Calculated properties

Compound, Space group, Method, Result
In5Sb, "P-62m, no. 189", r²SCAN, energy above hull 141 meV/atom; cohesive energy 2.37 eV/atom; states at Fermi level 0.53 per eV per atom; unenhanced Sommerfeld coefficient 7.44 mJ/(mol K²); density 7.17 g/cm³; formation energy with spin-orbit coupling 0.057 eV/atom
La3BO3N2, Pnma, r²SCAN, isochoric heat capacity (50 K) 35.1 J/(mol K); isochoric heat capacity (100 K) 87.3 J/(mol K); isochoric heat capacity (200 K) 144.0 J/(mol K); isochoric heat capacity (298 K) 171.9 J/(mol K); isochoric heat capacity (600 K) 205.2 J/(mol K); isochoric heat capacity (1000 K) 216.9 J/(mol K)